crystal	symmetry	theory	result
cubic lead hafnate	-	PBEsol+U	unit cell volume (Z = 1) 68.93 Å³
AlSiCN	P3m1	hybrid DFT (HSE06)	conventional cell volume 41.38 Å³; number of atoms in the cell 4; volume per atom 10.35 Å³
lithium thioindate (LiInS2)	No. 166	DFT (r2SCAN)	unit cell volume (hexagonal axes, 12 atoms) 224.4 Å³
La2SnS4	I-42d	r²SCAN+rVV10	unit cell volume (Z = 4) 665.0 Å³
CuCo2S4	Fd-3m	MACE-MPA-0 (machine-learned potential)	unit-cell volume 858.6 Å³; number of atoms in the cell 56; volume per atom 15.33 Å³
Si2GeSn	P-4m2	MS2	conventional cell volume (4 atoms) 96.51 Å³
CdI2-type tin diselenide	-	DFT-LDA	volume of the conventional unit cell (Z = 1) 74.07 Å³
Cu4Ru4Ti7	No. 139	DFT (r2SCAN)	volume of the conventional unit cell 421.8 Å³; number of atoms in the cell 30
Zn3Cd3S2Te2Se2	No. 6	DFT (PBEsol)	unit cell volume (12 atoms) 309.9 Å³
AuNiGe2	No. 31	DFT (PBEsol)	cell volume 131.1 Å³; number of formula units Z 2; volume per atom 16.38 Å³
Ti2PdO6	No. 136	DFT (r2SCAN)	cell volume V (18 atoms) 189.4 Å³
Cd4Ni	No. 229	PET-OMat-S (machine-learned potential)	volume of the conventional unit cell 228.5 Å³; number of formula units Z 2
Ti3Zr2S2	No. 12	DFT (r2SCAN)	volume of the conventional unit cell 229.9 Å³; number of atoms in the cell 14
CoRh2Mo	No. 63	MACE-MPA-0 (machine-learned potential)	cell volume 216.6 Å³; number of formula units Z 4
Sr2WTiO6	C2/m	DFT (r2SCAN)	cell volume (20 atoms) 245.9 Å³
CsCuPaSe3	Cmcm	r²SCAN+rVV10	volume of the conventional unit cell (Z = 4) 704.9 Å³; volume per atom 29.37 Å³